{"compound": "Ag2HgSnTe3S", "space_group": "Cm", "method": "r²SCAN+rVV10", "unit cell volume [Å³]": 489.9, "number of formula units Z": 2, "volume per atom [Å³]": 30.62}
{"compound": "CuGe2P3", "space_group": "Imm2", "method": "HSE06", "volume of the unit cell (Z = 2) [Å³]": 230.9, "volume per atom [Å³]": 19.24}
{"compound": "AlB3N4", "space_group": "Pmm2", "method": "rev-vdW-DF2", "volume of the unit cell [Å³]": 154.2, "number of atoms in the cell": 16}
{"compound": "CdHgS2", "space_group": "R3m", "method": "PBE+D3+SOC", "unit cell volume (hexagonal axes) [Å³]": 299.4, "number of atoms in the cell": 12}
{"compound": "dinickel germanide (Ni2Ge)", "space_group": "Pnma", "method": "r2SCAN", "conventional cell volume (12 atoms) [Å³]": 138.7}
{"compound": "Rh2Pd3Bi4", "space_group": "P21/m", "method": "r²SCAN+rVV10", "unit-cell volume (Z = 4) [Å³]": 730.1}
{"compound": "Nb7N8", "space_group": "Fm-3m", "method": "r2SCAN", "cell volume (Z = 4) [Å³]": 663.0}
{"compound": "Gd2Ru6Zn11", "space_group": "R-3m", "method": "r2SCAN", "unit cell volume (hexagonal axes, Z = 3) [Å³]": 893.8}